Computed values

Crystal, Space group, Theory, Remark, Result
Fe3NiP2, "P-62m, no. 189", r2SCAN, -, M_tot 0.00 μB per formula unit
TiCo2PtH, "P4/mmm, no. 123", r2SCAN, -, magnetic moment per formula unit 0.97 μB
K2Cd2W2Te4Br3Cl3, R3, r²SCAN+rVV10, -, magnetic moment per formula unit 0.00 μB
VAu4Cd, P21, PBE, -, magnetic moment per formula unit 0.00 μB
CoTiRhSe4, "Cm, no. 8", HSE06, other calculations of this phase find no net moment, magnetic moment 2.00 μB per formula unit
VP2, "C2/m, no. 12", r2SCAN, -, net magnetic moment 0.00 μB per formula unit
AgScS2, R-3m, r2SCAN, -, M_tot 0.00 μB per formula unit
AgAl5S8, "F-43m, no. 216", PBEsol, -, net magnetic moment 0.00 μB per formula unit